## Ti3Se (space group No. 86)
r²SCAN results
ΔE_hull: 2 meV per atom
E_coh per atom: 4.85 eV/atom
density of states at the Fermi level: 0.68 per eV per atom
Sommerfeld parameter γ from the bare DOS at EF: 6.40 mJ/(mol K²)
mass per unit volume: 5.69 g/cc

## Ir2Zn3Ga (space group No. 15)
r²SCAN results
ΔE_hull: 100 meV per atom
E_coh per atom: 3.85 eV/atom
density of states at the Fermi level: 0.37 per eV per atom
Sommerfeld parameter γ from the bare DOS at EF: 5.28 mJ/(mol K²)
mass per unit volume: 11.03 g/cc
formation energy E_f calculated with spin–orbit coupling (SOC): -0.259 eV/atom

## Au2PdGa (space group No. 123)
r²SCAN results
ΔE_hull: 98 meV per atom
E_coh per atom: 3.68 eV/atom
density of states at the Fermi level: 0.52 per eV per atom
Sommerfeld parameter γ from the bare DOS at EF: 4.84 mJ/(mol K²)
mass per unit volume: 14.64 g/cc
formation energy E_f calculated with spin–orbit coupling (SOC): -0.242 eV/atom

## Sr3NiC4 (space group C2/m)
r²SCAN results
ΔE_hull: 25 meV per atom
E_coh per atom: 5.21 eV/atom
density of states at the Fermi level: 0.36 per eV per atom
Sommerfeld parameter γ from the bare DOS at EF: 6.72 mJ/(mol K²)
mass per unit volume: 4.25 g/cc

## MgAg5Zn (space group P4/mmm)
r²SCAN results
ΔE_hull: 84 meV per atom
E_coh per atom: 2.51 eV/atom
density of states at the Fermi level: 0.30 per eV per atom
Sommerfeld parameter γ from the bare DOS at EF: 4.97 mJ/(mol K²)
mass per unit volume: 8.34 g/cc

## Nb5Sn2Ge (space group I4/mcm)
r²SCAN results
ΔE_hull: 0.0 meV per atom
E_coh per atom: 5.64 eV/atom
density of states at the Fermi level: 0.55 per eV per atom
Sommerfeld parameter γ from the bare DOS at EF: 10.32 mJ/(mol K²)
mass per unit volume: 8.77 g/cc
formation energy E_f calculated with spin–orbit coupling (SOC): -0.326 eV/atom

## Pd8SnBi2 (space group Immm)
r²SCAN results
ΔE_hull: 28 meV per atom
E_coh per atom: 4.01 eV/atom
density of states at the Fermi level: 0.40 per eV per atom
Sommerfeld parameter γ from the bare DOS at EF: 10.3 mJ/(mol K²)
mass per unit volume: 11.81 g/cc
formation energy E_f calculated with spin–orbit coupling (SOC): -0.281 eV/atom

## FrCrVF6 (space group Imma)
r²SCAN+U results
ΔE_hull: 0.0 meV per atom
density of states at the Fermi level: 0.16 per eV per atom
Sommerfeld parameter γ from the bare DOS at EF: 3.33 mJ/(mol K²)
mass per unit volume: 5.07 g/cc
formation energy E_f calculated with spin–orbit coupling (SOC): -3.099 eV/atom

## ScIr4CuGa2 (space group No. 123)
r²SCAN results
ΔE_hull: 25 meV per atom
E_coh per atom: 5.81 eV/atom
density of states at the Fermi level: 0.30 per eV per atom
Sommerfeld parameter γ from the bare DOS at EF: 5.68 mJ/(mol K²)
mass per unit volume: 14.95 g/cc
formation energy E_f calculated with spin–orbit coupling (SOC): -0.520 eV/atom

## ScRhCuZn (space group No. 216)
r²SCAN results
ΔE_hull: 107 meV per atom
E_coh per atom: 4.21 eV/atom
density of states at the Fermi level: 0.57 per eV per atom
Sommerfeld parameter γ from the bare DOS at EF: 5.36 mJ/(mol K²)
mass per unit volume: 7.80 g/cc

## MnNiPd3 (space group No. 63)
r²SCAN results
ΔE_hull: 47 meV per atom
E_coh per atom: 4.28 eV/atom
density of states at the Fermi level: 0.58 per eV per atom
Sommerfeld parameter γ from the bare DOS at EF: 6.90 mJ/(mol K²)
mass per unit volume: 10.26 g/cc

## Bi5Cu2O12 (space group No. 12)
r²SCAN results
ΔE_hull: 84 meV per atom
E_coh per atom: 3.76 eV/atom
density of states at the Fermi level: 0.22 per eV per atom
Sommerfeld parameter γ from the bare DOS at EF: 9.7 mJ/(mol K²)
mass per unit volume: 8.91 g/cc
formation energy E_f calculated with spin–orbit coupling (SOC): -0.827 eV/atom

## B1 CdTe
r²SCAN+rVV10 results
ΔE_hull: 119 meV per atom
E_coh per atom: 2.31 eV/atom
density of states at the Fermi level: 0.42 per eV per atom
Sommerfeld parameter γ from the bare DOS at EF: 2.00 mJ/(mol K²)
mass per unit volume: 7.22 g/cc
formation energy E_f calculated with spin–orbit coupling (SOC): -0.393 eV/atom
observed: CdTe (F-43m): density 5.9 g/cm³ (298 K), formation enthalpy -24.3 kcal/mol (298 K); CdTe (β, F-43m): cohesive energy 2.08 eV per atom (298 K)

## Ba2ScGeO6 (space group No. 225)
r²SCAN results
ΔE_hull: 87 meV per atom
E_coh per atom: 5.68 eV/atom
density of states at the Fermi level: 0.50 per eV per atom
Sommerfeld parameter γ from the bare DOS at EF: 11.7 mJ/(mol K²)
mass per unit volume: 6.16 g/cc

## Pd5AgSb (space group P4/mmm)
r²SCAN results
ΔE_hull: 45 meV per atom
E_coh per atom: 3.94 eV/atom
density of states at the Fermi level: 0.40 per eV per atom
Sommerfeld parameter γ from the bare DOS at EF: 6.65 mJ/(mol K²)
mass per unit volume: 10.62 g/cc
formation energy E_f calculated with spin–orbit coupling (SOC): -0.231 eV/atom

## Ba2InSn8 (space group No. 2)
r²SCAN results
ΔE_hull: 97 meV per atom
E_coh per atom: 3.25 eV/atom
density of states at the Fermi level: 0.34 per eV per atom
Sommerfeld parameter γ from the bare DOS at EF: 8.8 mJ/(mol K²)
mass per unit volume: 6.34 g/cc
formation energy E_f calculated with spin–orbit coupling (SOC): -0.294 eV/atom